compound; symmetry; theory; result
hexagonal AlB2 (aluminum diboride); P6/mmm; LDA; conventional cell volume (3 atoms) 24.90 Å³
GeZnTe2; R-3m; PBE; "volume of the unit cell (hexagonal axes) 305.3 Å³; number of atoms in the cell 12"
tetragonal NaBiF4 (sodium bismuth fluoride); P4/mmm; SevenNet-l3i5 (machine-learned potential); cell volume (6 atoms) 87.76 Å³
LaCuCdP2; P3m1; r2SCAN; "cell volume 106.9 Å³; number of formula units Z 1; volume per atom 21.38 Å³"
orthorhombic SrTeO4 (strontium tellurate); Pbcn; HSE06; cell volume (24 atoms) 369.8 Å³
Ti4MoCo3; P4/mmm; PBEsol; unit cell volume (8 atoms) 106.6 Å³
Bi4Se3Te3; Pm; GFN1-xTB (tight binding); "unit cell volume 545.0 Å³; number of formula units Z 2; volume per atom 27.25 Å³"
hexagonal YHf2N; P6_3/mmc; r2SCAN; "unit cell volume 153.5 Å³; number of formula units Z 2"
triclinic Cs3CoFe3O8; P1; HSE06; "conventional cell volume 289.3 Å³; number of atoms in the cell 15; volume per atom 19.29 Å³"
Heusler VCo2Ga; -; PBEsol; volume of the unit cell (16 atoms) 183.5 Å³
SrMnSn2O7; Ama2; PBE+U; "unit cell volume 714.6 Å³; number of atoms in the cell 44"
monoclinic MnPb8O; C2/m; r2SCAN; "volume of the unit cell (40 atoms) 1096 Å³; volume per atom 27.39 Å³"
tetragonal VMoCu2Al2; P4mm; HSE06; unit cell volume (Z = 1) 82.60 Å³
monoclinic Y2Ta3Si4; P2_1/c; PBE; "volume of the unit cell 322.4 Å³; number of formula units Z 2"
rhombohedral CsCaI3 (cesium calcium iodide); R-3c; PBEsol; "cell volume V (hexagonal axes) 1328 Å³; number of formula units Z 6"
NiVGe; I4/mmm; SevenNet-l3i5 (machine-learned potential); cell volume (12 atoms) 160.9 Å³
B2 ZrRu; -; SCAN; "unit cell volume 34.50 Å³; number of atoms in the cell 2"
tetragonal WMoPt4; P4/mmm; r2SCAN; cell volume V (6 atoms) 91.65 Å³
stranskiite (CuZn2(AsO4)2); -; r2SCAN; "volume of the unit cell 155.9 Å³; number of formula units Z 1; volume per atom 11.99 Å³"
Cs3Mo5S10F3; P-1; r²SCAN+rVV10; cell volume V (Z = 2) 886.2 Å³
orthorhombic Al3B2As5; Imm2; HSE06; "unit-cell volume (Z = 2) 377.4 Å³; volume per atom 18.87 Å³"
rhombohedral NiSc7Br12; R-3; r²SCAN+rVV10; unit-cell volume (hexagonal axes, Z = 3) 1552 Å³
rhombohedral Y8Sn3AsTe4; R-3m; r²SCAN+rVV10; "conventional cell volume (hexagonal axes, Z = 3) 1395 Å³; volume per atom 29.06 Å³"
tetragonal Na5Mn24O48; P4/m; r2SCAN; "unit cell volume 811.6 Å³; number of atoms in the cell 77"
BaAgGa3; Fmm2; SOGGA; "cell volume 437.3 Å³; number of formula units Z 4"
rhombohedral Pb5S3Se2; R-3m; PBEsol; "unit cell volume (hexagonal axes) 802.8 Å³; number of formula units Z 3"
double perovskite cesium sodium indium chloride; -; TM; "unit cell volume (Z = 4) 1141 Å³; volume per atom 28.52 Å³"
rhombohedral Mn2NBr; R-3m; r2SCAN; "cell volume V (hexagonal axes, 12 atoms) 180.2 Å³; volume per atom 15.02 Å³"
monoclinic SrCaMg4O6; C2/m; PBEsol; "unit-cell volume 282.6 Å³; number of atoms in the cell 24"
rhombohedral GaAlN2; R-3m; SCAN+rVV10; volume of the conventional unit cell (hexagonal axes, 24 atoms) 210.3 Å³
Pt4TiSi3; Pm; PBEsol; "cell volume 123.1 Å³; number of atoms in the cell 8"
P2H; C2/m; optB88-vdW; unit cell volume (Z = 4) 205.1 Å³